Simulation summary

Task: estimate the r²SCAN result for tetragonal BaGaSn (I41md).
Answer: unit-cell volume (12 atoms) 380.4 Å³ and volume per atom 31.70 Å³

Task: estimate the PET-OMat-S (machine-learned potential) result for tetragonal YGe2NbO8 (I-4m2).
Answer: cell volume V 295.5 Å³ and number of atoms in the cell 24

Q: What does PBEsol give for hexagonal Hf2Nb2C3As (P63/mmc)?
A: The unit-cell volume is 209.0 Å³ and the number of formula units Z is 2.

Task: estimate the HISS result for LaAg2GeSi (I4mm).
Answer: unit cell volume 202.7 Å³ and number of atoms in the cell 10

Q: What does r²SCAN give for Cu2MgSnSe4 (I-42m)?
A: The unit-cell volume (Z = 2) is 383.5 Å³.

Task: estimate the r2SCAN+rVV10 result for cubic CaAu5 (F-43m).
Answer: volume of the unit cell (24 atoms) 465.1 Å³

Task: estimate the r2SCAN+rVV10 result for Pb2(CO3)I2 (P4/mbm).
Answer: conventional cell volume 700.2 Å³ and number of formula units Z 4

Task: estimate the r2SCAN+rVV10 result for trigonal C29H4 (P-3m1).
Answer: unit cell volume 536.6 Å³ and number of formula units Z 2

Task: estimate the MACE-MPA-0 (machine-learned potential) result for Zr2Ti3N5 (I4/mmm).
Answer: conventional cell volume (20 atoms) 217.0 Å³

Task: estimate the MACE-MPA-0 (machine-learned potential) result for NiCu3 (C2/m).
Answer: cell volume 93.61 Å³ and number of atoms in the cell 8

Task: estimate the PBEsol+SOC result for La2AlSi (Amm2).
Answer: cell volume V 210.6 Å³, number of formula units Z 2 and volume per atom 26.32 Å³

Task: estimate the r²SCAN result for RbCo3O6 (C2/m).
Answer: cell volume 270.8 Å³ and number of formula units Z 2